crystal & symmetry & functional & result \\
\hline
KBa2ReO6 & Fm-3m & vdW-DF-cx & unit-cell volume (Z = 4) 638.7 Å³ \\
V6Ni16Si7 & Fm-3m & PBEsol & unit cell volume 1304 Å³; number of formula units Z 4 \\